Simulation summary

Crystal  Symmetry  Theory  Electronic heat capacity coefficient γ [mJ/(mol K²)]
LaRh2PdB  P4/mmm  PBEsol+DMFT  1.265